First-principles data

tetragonal Al5ZnRh4 [P4/mmm, No. 123]
functional: r2SCAN
reflectivity (450 nm): 50 %
reflectivity (550 nm): 52 %
reflectivity (633 nm): 57 %
reflectivity (650 nm): 57 %

PdSe2 [R-3m]
functional: r²SCAN+rVV10
reflectivity (450 nm): 63 %
reflectivity (550 nm): 58 %
reflectivity (633 nm): 58 %
reflectivity (650 nm): 58 %